{"formula": "triclinic Mn2Al3", "sg": "#2", "xc": "r²SCAN", "shear modulus μ [GPa]": 77.9, "Young's modulus [GPa]": 184, "Poisson's coefficient ν": 0.18, "mass per unit volume [g/cm^3]": 4.48, "bulk modulus [GPa]": 96.1, "universal anisotropy factor AU": 0.71}
{"formula": "orthorhombic LaZn6", "sg": "#62", "xc": "r²SCAN", "La 5d partial density of states at the Fermi level per eV per La atom": 1.09, "La 4f partial density of states at the Fermi level per eV per La atom": 0.12, "Zn 3d partial density of states at the Fermi level per eV per Zn atom": 0.010}
{"formula": "rhombohedral GaSb3(PO4)6", "sg": "#146", "xc": "r²SCAN", "mh (∥ ab) [m_e]": 18, "hole effective mass along the c axis [m_e]": 4.2}
{"formula": "tetragonal Zr3FeRh2", "sg": "#123", "xc": "r²SCAN", "dNN(Zr–Fe) [Å]": 2.78, "dNN(Zr–Rh) [Å]": 2.80}
{"formula": "orthorhombic yttrium oxide fluoride", "sg": "#62", "case": "Mg atom occupying an Y lattice site, growth conditions giving the lowest defect formation energy", "xc": "r²SCAN with HSE06 band edges", "remark": "further charges may be stable", "charge-state 0 formation energy (EF at the VB maximum) [eV]": 2.30, "charge-state -1 formation energy (EF at the VB maximum) [eV]": 3.73}
{"formula": "Chevrel phase CaMo6Se8", "xc": "r²SCAN", "optical dielectric constant (real part, 633 nm)": 16, "ε″(633 nm)": 5.5}
{"formula": "RhTeBr", "sg": "P3m1", "xc": "r²SCAN+rVV10", "elastic stiffness c33 [GPa]": 27.69, "elastic stiffness c44 [GPa]": 8.65, "Poisson's ratio νH in the Hill approximation": 0.289}
{"formula": "hexagonal Mg3Y3PtPd2 (10-10)", "sg": "#189", "case": "slab thickness = 12.6 Å", "xc": "MS-PBEl", "remark": "doubtful: it includes the strain energy of another functional's geometry", "E_surf [J m⁻²]": 1.19}